We ran r²SCAN0 on In2AlBAs4 in Amm2 (+1.5% biaxial strain in the (001) plane) and found that its energy relative to the unstrained cell is 3.788 meV/atom and its mean in-plane stress, positive in tension is 1.754 GPa.
When Zn5Rh6Ge in Cmmm, orthorhombic is calculated with r2SCAN, the permittivity at 633 nm (ε1) is 1.5 and the permittivity at 633 nm (ε2) is 15.
When AgYS2 in P3m1, trigonal is calculated with r2SCAN, the powder d is 6.53 pm/V, the largest d with pump and harmonic polarised alike is 8.75 pm/V and the Miller ratio is 0.046 pm/V.
We ran r²SCAN+rVV10 on AuAsO2 in C2, monoclinic (at 300 K) and found that its cubic forces at classical thermal displacements percent of harmonic is 16, its four phonon percent of heat carrying phonons scattering is 27 and its tunnelling percent of conductivity is 6.
When YMnGaO5 in Pbam is calculated with r²SCAN+U, the rms displacement along one axis at 0 K (Y) is 0.034 Å, the rms displacement along one axis at 0 K (Mn) is 0.033 Å, the rms displacement along one axis at 0 K (Ga) is 0.035 Å and the rms displacement along one axis at 0 K (O) is 0.052 Å.
When conduction-band electrons in Bi2RuNiZr2 in I-42d, tetragonal is calculated with HSE06 + spin-orbit coupling, the highest power factor over relaxation time (300 K) is 6.2 ×10¹⁰ W/(m K² s), the highest power factor over relaxation time (600 K) is 17 ×10¹⁰ W/(m K² s) and the highest power factor over relaxation time (900 K) is 30 ×10¹⁰ W/(m K² s).
When a Pt3Ga/CdS(0001) stack is calculated with r2SCAN, the interface energy is 1.11 J/m².
We ran r2SCAN on Pr3Si2O8Cl in C2/c (remark: 4f levels left out) and found that its energy above hull is 0.0 meV/atom and its density is 5.28 g/cm³.
We ran r²SCAN+D3(BJ) on W3S2Se2Te2 in P3m1, trigonal (-3% biaxial strain in the (0001) plane, other dimensions held) and found that its energy relative to the unstrained cell is 30.87 meV/atom and its mean in-plane stress, positive in tension is -8.008 GPa.
We ran r2SCAN on ScAu2O4 in C2/c, monoclinic and found that its mean Bader charge (Au) is 0.96 e, its mean Bader charge (Sc) is 2.16 e and its mean Bader charge (O) is -1.02 e.
We ran r2SCAN on ZnSr3Ge2O8 in P-3m1, trigonal and found that its electrons per atom (filled shells, Zn 3d) is 9.9, its band centre from the valence band top (filled shells, Zn 3d) is -3.88 eV, its electrons per atom (filled shells, Ge 4s) is 0.5, its band centre from the valence band top (filled shells, Ge 4s) is -6.51 eV, its electrons per atom (filled shells, Ge 4p) is 1.0 and its band centre from the valence band top (filled shells, Ge 4p) is -3.36 eV.
We ran r2SCAN on Cr2Tb2C3 in C2/m, monoclinic and found that its formation energy is -0.35 eV/atom.
When a self-localized hole in HgCu2SiTeS3 in Cm, monoclinic is calculated with r2SCAN (remark: no self-trapped carrier was found), the trapping energy is 0.00 eV.
We ran r2SCAN on AlNi2Mg in P4/mmm, tetragonal (remark: metallic, and in good metals electrons carry most of the heat) and found that its electronic thermal conductivity by Wiedemann Franz at 300 K is 110 W/(m K), its bulk over shear modulus is 2.31, its longitudinal sound speed is 5.98 km/s, its transverse sound speed is 3.13 km/s, its mean sound speed is 3.50 km/s, its Debye temperature is 447 K and its minimum lattice thermal conductivity is 1.2 W/(m K).
When Cs2NaYbCl6 in Fm-3m is calculated with HSE06+BSE, the binding energy of the lowest direct exciton is 1.624 eV, the energy of the lowest bright exciton is 5.602 eV and the refractive index at 589 nm with excitons is 1.815.
We ran r²SCAN+rVV10 on C32H37BrO5 in P1, triclinic and found that its nearest neighbours (C–H) is 1.08 Å, its nearest neighbours (C–O) is 1.21 Å, its nearest neighbours (C–C) is 1.33 Å and its nearest neighbours (C–Br) is 1.90 Å.
We ran r2SCAN on Ga6Ag5Mg in C2/m, monoclinic and found that its interband ε2 (3 eV) is 10 and its interband ε2 (5 eV) is 3.8.
We ran PBEsol+SOC on CoRhLaCa in Amm2, orthorhombic and found that its theoretical band gap is 0.00 eV.
We ran Boltzmann equation in PET-MAD, on a structure that the potential relaxed and DFT didn't on silver(I) iodide in F-43m, cubic (temperature: 300) and found that its mean width of the phonons, as a share of their frequency, at 300 K by the Boltzmann equation in a learned potential is 22.95 %.
We ran r²SCAN+rVV10 on PaMnNaSe4 in Imma, orthorhombic and found that its electron mass (along b) is 5.2 m_e and its electron mass (along a) is 38 m_e.
When PaLi2O3 in Cmmm, orthorhombic is calculated with r2SCAN, the energy above hull is 45 meV/atom, the cohesive energy is 5.87 eV/atom, the density is 6.24 g/cm³ and the formation energy with spin-orbit coupling is -2.863 eV/atom.
When MnPS3 in C2/m (at 600 K) is calculated with r²SCAN+rVV10, the frequency below which heat is carried in 100 nm grains (50%) is 52 cm-1 and the frequency below which heat is carried in 100 nm grains (90%) is 109 cm-1.
We ran r2SCAN on chalcopyrite copper aluminum sulfide and found that its lattice thermal conductivity along a at 300 K by the Boltzmann equation in r2SCAN is 7.07 W/(m K), its lattice thermal conductivity along b at 300 K by the Boltzmann equation in r2SCAN is 7.07 W/(m K), its lattice thermal conductivity along c at 300 K by the Boltzmann equation in r2SCAN is 6.87 W/(m K), its free path beyond which half of the heat is carried at 300 K by the Boltzmann equation in r2SCAN is 318.6 nm, its mean lattice thermal conductivity with one isotope of each element at 300 K by the Boltzmann equation in r2SCAN is 7.03 W/(m K) and its share of the heat-carrying phonons' scattering that is by four-phonon collisions at 300 K by the Boltzmann equation in r2SCAN is 14.7 %.
When TlBi5S8 in Cm is calculated with r²SCAN+rVV10, the electrons per atom (filled shells, Tl 6s) is 1.9, the band centre from the valence band top (filled shells, Tl 6s) is -4.67 eV, the electrons per atom (filled shells, Tl 6p) is 0.8, the electrons per atom (filled shells, Bi 6s) is 2.0, the band centre from the valence band top (filled shells, Bi 6s) is -9.94 eV and the electrons per atom (filled shells, Bi 6p) is 2.2.
When a (110) slab of ZnIrRhTi in F-43m, cubic (ZnIrRhTi-terminated, with ZnIrRhTi beneath) is calculated with r2SCAN, the surface energy is 2.38 J/m2.
When P3121 BaZnO2(01-12) on F-43m ZnSe(110) is calculated with r²SCAN+rVV10 with HSE06 band edges, the valence offset (film less substrate) is -0.830 eV and the conduction offset (film less substrate) is 0.809 eV.
When YZnSbO in P4/nmm (at 300 K) is calculated with r2SCAN, the cubic forces at classical thermal displacements percent of harmonic is 19, the four phonon percent of heat carrying phonons scattering is 13 and the tunnelling percent of conductivity is 6.
We ran r2SCAN on Sn3GaRh4Sr2 in P-4m2, tetragonal and found that its plasma frequency is 3.88 eV, its rms Fermi velocity is 4.98 ×10⁵ m/s, its resistivity times mean free path is 17.1 ×10⁻¹⁶ Ω m², its lowest plasma frequency is 2.97 eV, its highest plasma frequency is 4.26 eV and its resistivity times mean free path along best axis is 13.9 ×10⁻¹⁶ Ω m².
When nickel monoboride in I41/amd, tetragonal is calculated with r2SCAN, the colour CIELAB (L*) is 78, the colour CIELAB (a*) is -1, the colour CIELAB (b*) is 3 and the colour CIELAB (C*) is 3.
We ran PBEsol+SOC on WC-type ZrSe and found that its volume is 19.5 Å³/atom.
When Zn6Ba5Tl2Li5K5GeF36 in Cm, monoclinic is calculated with r2SCAN, the density is 5.04 g/cm³, the energy above competing phases is 29 meV/atom and the cohesive energy is 4.30 eV/atom.
We ran PBEsol on NiCoAu10 in I4/mmm, tetragonal (remark: not the ground state) and found that its lowest optical phonon at the zone centre (negative if imaginary) is 42.35 cm⁻¹.